Within HSE06, SnZnSeTe (space group Pm, monoclinic) is found to have a calculated electronic band gap of 0.45 eV.
Within r2SCAN, DyBi$_{2}$O$_{4}$I (space group P4/mmm, tetragonal) (T = 600 K) is found to have a median group velocity v$_{g}$ of the heat carriers in the most thermally resistive direction of 1.5 km s⁻¹ and a median lifetime of the phonons responsible for heat conduction along the hardest heat-flow direction of 19 ps.
Within r²SCAN+rVV10, La$_{4}$SbTe$_{7}$ (space group P$\bar{4}$m2, tetragonal) is found to have a n(La 5d) per atom summed over filled states of 2.0, a n(La 4f) per atom summed over filled states of 0.2, a band center ε_4f − E$_{F}$ of occupied La states of -1.91 eV, a n(Sb 5s) per atom summed over filled states of 1.7, a band center ε_5s − E$_{F}$ of occupied Sb states of -9.05 eV and a n(Sb 5p) per atom summed over filled states of 3.3.
P63/mmc Ti3Al(10-10) on I4/mmm Bi2O2Se(112) was studied in r²SCAN+rVV10, where its shortest nearest-neighbor distance across the interface equals 1.85 angstrom.